First-principles data

Within r2SCAN, RbLi2Ga2(BO3)3 (space group P2/c) is found to have an isochoric heat capacity (50 K) of 54 J/(mol K), an isochoric heat capacity (100 K) of 116 J/(mol K), an isochoric heat capacity (200 K) of 207 J/(mol K), an isochoric heat capacity (298 K) of 269 J/(mol K), an isochoric heat capacity (600 K) of 360 J/(mol K) and an isochoric heat capacity (1000 K) of 398 J/(mol K).
orthorhombic AlFeZn (space group Fmm2) was studied in PBEsol+DMFT, where its electronic heat capacity coefficient γ equals 11.688 mJ/(mol K²).
Within r2SCAN, AuSn₄ with 2 of 4 Au atoms replaced by Ag and 2 of 16 Sn atoms by In is found to have a volume change on forming from the elements of 0.08 %, a heat of formation of -0.0266 eV/atom and an energy above competing phases of 0.0477 eV/atom.
Within r2SCAN, Pd8Ga2B (space group C2/m) is found to have an energy above hull of 88 meV/atom, a cohesive energy of 4.44 eV/atom, a states at Fermi level of 0.35 per eV per atom, an unenhanced Sommerfeld coefficient of 9.1 mJ/(mol K²) and a density of 10.66 g/cm³.
Within r2SCAN+rVV10, La2GeI2 (space group R-3m) is found to have a vibrational entropy (50 K) of 40.5 J/(mol K), a vibrational entropy (100 K) of 102.0 J/(mol K), a vibrational entropy (200 K) of 180.0 J/(mol K), a vibrational entropy (298 K) of 228.5 J/(mol K), a vibrational entropy (600 K) of 314.5 J/(mol K) and a vibrational entropy (1000 K) of 378.0 J/(mol K).
Within r2SCAN, La2CuInS5 (space group Pnma) is found to have a vibrational entropy (50 K) of 34.2 J/(mol K), a vibrational entropy (100 K) of 102.6 J/(mol K), a vibrational entropy (200 K) of 218.7 J/(mol K), a vibrational entropy (298 K) of 299.7 J/(mol K), a vibrational entropy (600 K) of 450.9 J/(mol K) and a vibrational entropy (1000 K) of 564.3 J/(mol K).
cubic ordered In₀.₈₇₅Ga₀.₁₂₅P (space group F4̄3m) was studied in r2SCAN+rVV10, where its volume at 300 K equals 24.93 Å³/atom, its density at 300 K equals 4.67 g/cm³, its static bulk modulus equals 72 GPa, its bulk modulus at 0 K equals 71 GPa, its bulk modulus at 300 K equals 71 GPa and its heat capacity at constant pressure at 300 K equals 45.0 J/(mol K).
Within PBEsol, rhombohedral AgBa₂P (space group R3̄m) is found to have a lowest optical phonon at the zone centre (negative if imaginary) of 57.21 cm⁻¹, a mean linear thermal expansion coefficient at 300 K of 14.99 10⁻⁶/K, a mean Grüneisen parameter at 300 K of 0.974, a heat capacity at constant pressure at 300 K of 98.72 J/(mol K) and an entropy at 298.15 K of 196.60 J/(mol K).
Within r2SCAN, harmonic, HfPt4Zn3 (space group Pmma) is found to have a vibrational entropy at 298 K by r2SCAN of 320.0 J/(mol K), a highest phonon at Γ without the LO shift by r2SCAN of 217 cm⁻¹, a most imaginary phonon (negative, or 0 if there is none) by r2SCAN of 0 cm⁻¹, a lowest optical phonon at Γ (negative if imaginary) by r2SCAN of 29 cm⁻¹, a mean phonon frequency by r2SCAN of 125 cm⁻¹ and a zero-point energy by r2SCAN of 23.2 meV per atom.
tetragonal ordered Al₀.₅In₀.₅N (space group P4̄m2) was studied in PBEsol, where its mean linear thermal expansion coefficient at 300 K equals 3.602 10⁻⁶/K, its mean Grüneisen parameter at 300 K equals 0.786, its heat capacity at constant pressure at 300 K equals 35.30 J/(mol K) and its entropy at 298.15 K equals 32.86 J/(mol K).
cubic Fe₄HgTa (space group F4̄3m) (on the lattice of TaFe4Zn) was studied in PBEsol+DMFT, where its electronic heat capacity coefficient γ equals 61.62 mJ/(mol K²).
monoclinic Al₂CaO₄ (space group P2₁) was studied in r2SCAN, harmonic, where its ratio of the lowest phonon gap's upper edge to its lower (1 if there is no gap) by r2SCAN equals 1.04, its zero-point energy by r2SCAN equals 81.9 meV per atom and its vibrational entropy at 298 K by r2SCAN equals 113.4 J/(mol K). In experiments on Al2CaO4 (P21/c), the standard entropy is 27.25 cal/(mol K) (298 K).